Simulation summary

Task: estimate the DFT-r2SCAN result for Sc₂Pr₂CaO₇ in I4/mmm, No. 139 (remark: another spin order may be lower).
Answer: magnetic moment 4.00 μB/formula unit

Q: What does DFT-PBE give for τ-Co₂₁Ta₂B₆?
A: The magnetic moment is 18.53 μB/formula unit.

Task: estimate the DFT-r2SCAN result for AlRu₄₈W₁₅ in Fmm2, No. 42.
Answer: magnetic moment 0.00 μB/formula unit

Q: What does r2SCAN+rVV10 give for P₂H in C2/m, No. 12?
A: The magnetic moment is 0.00 μB/formula unit.

Task: estimate the DFT-r2SCAN result for Mg₂Sc₂La₃BaGe₄H₃ in P4/nmm, No. 129.
Answer: magnetic moment 0.00 μB/formula unit

Q: What does DFT-r2SCAN give for K2ZnGeO4 in I-4?
A: The magnetic moment is 0.00 μB/formula unit.

Q: What does DFT-PBE give for PbPt₂Cs₂ in Immm, No. 71?
A: The magnetic moment is 0.00 μB/formula unit.

Task: estimate the PBEsol+SOC result for MoCs₂Br₅ in P4/mmm, No. 123 (remark: not the ground state).
Answer: magnetic moment 2.99 μB/formula unit

Q: What does DFT-r2SCAN give for CoNi3Ge4 in Pm?
A: The magnetic moment is 0.00 μB/formula unit.

Task: estimate the DFT-r2SCAN result for Al₅GaZn₄S₁₂ in P1, No. 1.
Answer: magnetic moment 0.00 μB/formula unit

Task: estimate the DFT-r2SCAN result for GaAu in Pnma, No. 62.
Answer: magnetic moment 0.00 μB/formula unit

Task: estimate the HSEsol result for B19 PtTi (remark: in its own antiferromagnetic order).
Answer: magnetic moment 0.00 μB/formula unit

Q: What does r2SCAN+rVV10 give for Bi₅Sr₈I in I-4, No. 82?
A: The magnetic moment is 0.00 μB/formula unit.

Task: estimate the HSE06+D3 result for HgGa4As4S in R3m.
Answer: magnetic moment 0.00 μB/formula unit

Q: What does r2SCAN+rVV10 give for NbTe₂I₂ in P-1, No. 2?
A: The magnetic moment is 0.00 μB/formula unit.

Q: What does rev-vdW-DF2 give for ReMoS₄ in P-6m2, No. 187?
A: The magnetic moment is 0.40 μB/formula unit.

Q: What does r2SCAN+rVV10 give for GaSc in Pm-3m, No. 221?
A: The magnetic moment is 0.00 μB/formula unit.

Task: estimate the DFT-HSE06 result for HfNbCrN3 in C2/m (remark: not the ground state).
Answer: magnetic moment 2.64 μB/formula unit

Task: estimate the DFT-r2SCAN result for CoCrCsP₂ in I-4m2, No. 119 (remark: the magnetic order is undecided).
Answer: magnetic moment 0.00 μB/formula unit

Q: What does HSEsol give for NiO in Fm-3m, No. 225 (remark: not the ground state)?
A: The magnetic moment is 2.00 μB/formula unit.

Task: estimate the LAK result for PdCo in P-6m2, No. 187.
Answer: magnetic moment 2.19 μB/formula unit

Task: estimate the r2SCAN+rVV10 result for MgS in P6₃/mmc, No. 194.
Answer: magnetic moment 0.00 μB/formula unit

Q: What does DFT (LDA) give for GaCr₂GeC in P-6m2, No. 187?
A: The magnetic moment is 0.00 μB/formula unit.

Q: What does DFT-r2SCAN give for Au₃Mg₂Gd in P-3m1, No. 164?
A: The magnetic moment is 7.57 μB/formula unit.

Q: What does r2SCAN+U give for In3CrO6 in R3?
A: The magnetic moment is 3.0 μB/formula unit.

Q: What does DFT (LDA) give for MgCo5 in P-62m (remark: another spin order may be lower)?
A: The magnetic moment is 6.94 μB/formula unit.

Task: estimate the DFT-r2SCAN result for ZnMg₂AsN in P4/mmm, No. 123.
Answer: magnetic moment 0.00 μB/formula unit

Q: What does r2SCAN+rVV10 give for Sc₂ZnO₄ in Fd-3m, No. 227?
A: The magnetic moment is 0.00 μB/formula unit.

Task: estimate the DFT-PBEsol result for Mg2LaSmCu4 in P-6m2 (remark: another spin order may be lower).
Answer: magnetic moment 6.04 μB/formula unit

Task: estimate the vdW-DF2 result for InRh₂Fe in P4/mmm, No. 123 (remark: other calculations of this phase find no net moment).
Answer: magnetic moment 4.25 μB/formula unit

Task: estimate the DFT-r2SCAN result for YTh2N2 in P-3m1.
Answer: magnetic moment 0.9 μB/formula unit

Task: estimate the DFT-r2SCAN result for MnCrB₂ in Amm2, No. 38.
Answer: magnetic moment 0.00 μB/formula unit